First-principles data

Crystal & Space group & Method & Result \\
\hline
BaCa3O12 & C2 & r2SCAN & volume of the conventional unit cell 428.3 Å³; number of atoms in the cell 32; volume per atom 13.38 Å³ \\
LiBSnO$_4$ & I$\bar{4}$, tetragonal & PBEsol & unit-cell volume 155.6 Å³; number of formula units Z 2 \\
PdRhIn2 & Fm-3m & SCAN & volume of the unit cell (Z = 4) 268.1 Å³; volume per atom 16.76 Å³ \\
TaNb$_3$W$_3$ & Cmcm, orthorhombic & r2SCAN & unit cell volume (Z = 4) 475.8 Å³ \\
MgAs$_2$ & I4$_1$22, tetragonal & r2SCAN & unit cell volume (12 atoms) 290.5 Å³ \\
WBO$_4$ & I4$_1$/a, tetragonal & r2SCAN & cell volume 189.6 Å³; number of formula units Z 4 \\
RbYbSe2 & P63/mmc & HSE06 & conventional cell volume 236.4 Å³; number of formula units Z 2; volume per atom 29.56 Å³ \\
CsBeVS$_3$ & Cmcm, orthorhombic & r2SCAN & unit cell volume 530.6 Å³; number of atoms in the cell 24; volume per atom 22.11 Å³ \\
YPo & Fm-3m & PBEsol+SOC & unit cell volume 244.6 Å³; number of atoms in the cell 8; volume per atom 30.58 Å³ \\
Cu2MgGeSe4 & I-4 & HSE06 & unit cell volume (Z = 2) 366.0 Å³ \\
Al$_{3}$Cu$_{3}$NbW & P4mm, no. 99 & HSE06 & volume of the conventional unit cell 114.8 Å³; number of formula units Z 1 \\
Ta$_2$Si & I4/mcm, tetragonal & r2SCAN & cell volume V 192.1 Å³; number of formula units Z 4 \\
SbO2F & Cc & r2SCAN & unit cell volume 200.6 Å³; number of formula units Z 4 \\
Fe$_2$Co$_7$Pt & P3m1, trigonal & PBE & unit-cell volume (Z = 1) 117.2 Å³ \\
hexagonal YMnO$_3$ & P6$_3$cm, hexagonal & revPBE & volume of the unit cell 384.6 Å³; number of atoms in the cell 30 \\
ZrIr$_2$In & P4/mmm, tetragonal & PBEsol & cell volume (4 atoms) 67.32 Å³ \\